Computed values

1. Rb2CrF5 (space group Pnma): r2SCAN+U RMS atomic displacement (F, a axis, 298 K) 0.135 Å, rms vibrational amplitude of F in the b direction at 298 K 0.122 Å, rms vibrational amplitude of fluorine in the c direction at 298 K 0.133 Å
2. YCuZnP$_2$ (space group P3m1): r²SCAN rms vibrational amplitude of yttrium in the c direction at 298 K 0.078 Å, rms thermal displacement of Y atoms normal to the c axis at 298 K 0.075 Å, rms vibrational amplitude of copper in the c direction at 298 K 0.114 Å, rms thermal displacement of Cu atoms normal to the c axis at 298 K 0.101 Å, rms vibrational amplitude of zinc in the c direction at 298 K 0.090 Å, rms thermal displacement of Zn atoms normal to the c axis at 298 K 0.096 Å
3. BaGaAsO (space group P6$_3$mc): r²SCAN rms vibrational amplitude of barium in the c direction at 298 K 0.107 Å, rms thermal displacement of Ba atoms normal to the c axis at 298 K 0.094 Å, rms vibrational amplitude of gallium in the c direction at 298 K 0.089 Å, rms thermal displacement of Ga atoms normal to the c axis at 298 K 0.097 Å, rms vibrational amplitude of arsenic in the c direction at 298 K 0.092 Å, rms thermal displacement of As atoms normal to the c axis at 298 K 0.090 Å
4. AgGaTeS (space group Cc): r2SCAN+rVV10 RMS atomic displacement (Te, a axis, 298 K) 0.114 Å, rms vibrational amplitude of Te in the b direction at 298 K 0.114 Å, rms vibrational amplitude of tellurium in the c direction at 298 K 0.137 Å, RMS atomic displacement (S, a axis, 298 K) 0.116 Å, rms vibrational amplitude of S in the b direction at 298 K 0.117 Å, rms vibrational amplitude of sulfur in the c direction at 298 K 0.109 Å
5. CsBe2(BO3)F2 (space group R32): r²SCAN rms vibrational amplitude of cesium in the c direction at 298 K 0.182 Å, rms thermal displacement of Cs atoms normal to the c axis at 298 K 0.136 Å, rms vibrational amplitude of beryllium in the c direction at 298 K 0.124 Å, rms thermal displacement of Be atoms normal to the c axis at 298 K 0.078 Å, rms vibrational amplitude of boron in the c direction at 298 K 0.124 Å, rms thermal displacement of B atoms normal to the c axis at 298 K 0.064 Å
6. LiNbO3-type FeScO3 (space group R3c): r2SCAN+U rms vibrational amplitude of iron in the c direction at 298 K 0.066 Å, rms thermal displacement of Fe atoms normal to the c axis at 298 K 0.064 Å, rms vibrational amplitude of scandium in the c direction at 298 K 0.066 Å, rms thermal displacement of Sc atoms normal to the c axis at 298 K 0.065 Å, rms vibrational amplitude of oxygen in the c direction at 298 K 0.075 Å, rms thermal displacement of O atoms normal to the c axis at 298 K 0.070 Å
7. Sc$_2$GeTe$_4$ (space group C2/m): r2SCAN+rVV10 RMS atomic displacement (Te, a axis, 298 K) 0.106 Å, rms vibrational amplitude of Te in the b direction at 298 K 0.099 Å, rms vibrational amplitude of tellurium in the c direction at 298 K 0.101 Å
8. KSmTe2 (space group R-3m): r2SCAN+rVV10 rms vibrational amplitude of potassium in the c direction at 298 K 0.129 Å, rms thermal displacement of K atoms normal to the c axis at 298 K 0.144 Å, rms vibrational amplitude of samarium in the c direction at 298 K 0.118 Å, rms thermal displacement of Sm atoms normal to the c axis at 298 K 0.102 Å, rms vibrational amplitude of tellurium in the c direction at 298 K 0.109 Å, rms thermal displacement of Te atoms normal to the c axis at 298 K 0.107 Å
9. Tl2GeO3 (space group Cmc21): r2SCAN+rVV10 RMS atomic displacement (Tl, a axis, 298 K) 0.121 Å, rms vibrational amplitude of Tl in the b direction at 298 K 0.143 Å, rms vibrational amplitude of thallium in the c direction at 298 K 0.138 Å, RMS atomic displacement (Ge, a axis, 298 K) 0.109 Å, rms vibrational amplitude of Ge in the b direction at 298 K 0.099 Å, rms vibrational amplitude of germanium in the c direction at 298 K 0.086 Å
10. Sr$_2$Hf$_3$O$_8$ (space group C2/m): r²SCAN RMS atomic displacement (O, a axis, 298 K) 0.083 Å, rms vibrational amplitude of O in the b direction at 298 K 0.081 Å, rms vibrational amplitude of oxygen in the c direction at 298 K 0.081 Å
11. AgScSnSe$_4$ (space group Imma): r2SCAN+rVV10 RMS atomic displacement (Sn, a axis, 298 K) 0.129 Å, rms vibrational amplitude of Sn in the b direction at 298 K 0.107 Å, rms vibrational amplitude of tin in the c direction at 298 K 0.117 Å, RMS atomic displacement (Se, a axis, 298 K) 0.119 Å, rms vibrational amplitude of Se in the b direction at 298 K 0.110 Å, rms vibrational amplitude of selenium in the c direction at 298 K 0.115 Å
12. Sr$_5$MnS$_6$ (space group C2/m): r2SCAN+rVV10 RMS atomic displacement (Sr, a axis, 298 K) 0.093 Å, rms vibrational amplitude of Sr in the b direction at 298 K 0.092 Å, rms vibrational amplitude of strontium in the c direction at 298 K 0.093 Å, RMS atomic displacement (Mn, a axis, 298 K) 0.163 Å, rms vibrational amplitude of Mn in the b direction at 298 K 0.178 Å, rms vibrational amplitude of manganese in the c direction at 298 K 0.167 Å
13. SrAu$_2$Te$_2$ (space group P-3m1): r2SCAN+rVV10 rms vibrational amplitude of strontium in the c direction at 298 K 0.114 Å, rms thermal displacement of Sr atoms normal to the c axis at 298 K 0.114 Å, rms vibrational amplitude of gold in the c direction at 298 K 0.171 Å, rms thermal displacement of Au atoms normal to the c axis at 298 K 0.129 Å, rms vibrational amplitude of tellurium in the c direction at 298 K 0.160 Å, rms thermal displacement of Te atoms normal to the c axis at 298 K 0.108 Å
14. Mn$_2$SnSe$_4$ (space group Pnma): r2SCAN+rVV10 RMS atomic displacement (Se, a axis, 298 K) 0.108 Å, rms vibrational amplitude of Se in the b direction at 298 K 0.113 Å, rms vibrational amplitude of selenium in the c direction at 298 K 0.103 Å
15. SrCaLaSbO$_6$ (space group Pc): r²SCAN RMS atomic displacement (Sr, a axis, 298 K) 0.083 Å, rms vibrational amplitude of Sr in the b direction at 298 K 0.083 Å, rms vibrational amplitude of strontium in the c direction at 298 K 0.085 Å, RMS atomic displacement (Ca, a axis, 298 K) 0.071 Å, rms vibrational amplitude of Ca in the b direction at 298 K 0.070 Å, rms vibrational amplitude of calcium in the c direction at 298 K 0.072 Å
16. Ba2PdH4 (space group Pnma): r²SCAN RMS atomic displacement (Ba, a axis, 298 K) 0.108 Å, rms vibrational amplitude of Ba in the b direction at 298 K 0.108 Å, rms vibrational amplitude of barium in the c direction at 298 K 0.108 Å, RMS atomic displacement (Pd, a axis, 298 K) 0.113 Å, rms vibrational amplitude of Pd in the b direction at 298 K 0.111 Å, rms vibrational amplitude of palladium in the c direction at 298 K 0.113 Å
17. CrVS$_3$ (space group P2$_1$/m): r²SCAN RMS atomic displacement (S, a axis, 298 K) 0.077 Å, rms vibrational amplitude of S in the b direction at 298 K 0.075 Å, rms vibrational amplitude of sulfur in the c direction at 298 K 0.082 Å
18. CuAlZrS$_4$ (space group Imma): r²SCAN RMS atomic displacement (Zr, a axis, 298 K) 0.106 Å, rms vibrational amplitude of Zr in the b direction at 298 K 0.097 Å, rms vibrational amplitude of zirconium in the c direction at 298 K 0.111 Å, RMS atomic displacement (S, a axis, 298 K) 0.083 Å, rms vibrational amplitude of S in the b direction at 298 K 0.089 Å, rms vibrational amplitude of sulfur in the c direction at 298 K 0.091 Å
19. BiNiB$_3$O$_7$ (space group Aem2): r2SCAN+U RMS atomic displacement (Bi, a axis, 298 K) 0.067 Å, rms vibrational amplitude of Bi in the b direction at 298 K 0.078 Å, rms vibrational amplitude of bismuth in the c direction at 298 K 0.064 Å, RMS atomic displacement (Ni, a axis, 298 K) 0.055 Å, rms vibrational amplitude of Ni in the b direction at 298 K 0.056 Å, rms vibrational amplitude of nickel in the c direction at 298 K 0.068 Å
20. Ca$_3$SF$_3$ (space group R-3): r²SCAN rms vibrational amplitude of calcium in the c direction at 298 K 0.088 Å, rms thermal displacement of Ca atoms normal to the c axis at 298 K 0.091 Å, rms vibrational amplitude of sulfur in the c direction at 298 K 0.084 Å, rms thermal displacement of S atoms normal to the c axis at 298 K 0.087 Å, rms vibrational amplitude of fluorine in the c direction at 298 K 0.097 Å, rms thermal displacement of F atoms normal to the c axis at 298 K 0.108 Å
21. SrLaMgRuO6 (space group Pc, #7): r²SCAN RMS atomic displacement (Mg, a axis, 298 K) 0.068 Å, rms vibrational amplitude of Mg in the b direction at 298 K 0.068 Å, rms vibrational amplitude of magnesium in the c direction at 298 K 0.069 Å, RMS atomic displacement (Ru, a axis, 298 K) 0.054 Å, rms vibrational amplitude of Ru in the b direction at 298 K 0.055 Å, rms vibrational amplitude of ruthenium in the c direction at 298 K 0.055 Å
22. MgNiCoF$_6$ (space group P-31c): r2SCAN+U rms vibrational amplitude of magnesium in the c direction at 298 K 0.088 Å, rms thermal displacement of Mg atoms normal to the c axis at 298 K 0.074 Å, rms vibrational amplitude of nickel in the c direction at 298 K 0.070 Å, rms thermal displacement of Ni atoms normal to the c axis at 298 K 0.071 Å, rms vibrational amplitude of cobalt in the c direction at 298 K 0.093 Å, rms thermal displacement of Co atoms normal to the c axis at 298 K 0.071 Å
23. BaSeO$_3$ (barium selenite) (space group P2$_1$/m): r²SCAN RMS atomic displacement (Ba, a axis, 298 K) 0.092 Å, rms vibrational amplitude of Ba in the b direction at 298 K 0.102 Å, rms vibrational amplitude of barium in the c direction at 298 K 0.103 Å, RMS atomic displacement (Se, a axis, 298 K) 0.092 Å, rms vibrational amplitude of Se in the b direction at 298 K 0.101 Å, rms vibrational amplitude of selenium in the c direction at 298 K 0.094 Å
24. CaY$_2$S$_4$ (space group Pnma): r²SCAN RMS atomic displacement (S, a axis, 298 K) 0.089 Å, rms vibrational amplitude of S in the b direction at 298 K 0.088 Å, rms vibrational amplitude of sulfur in the c direction at 298 K 0.093 Å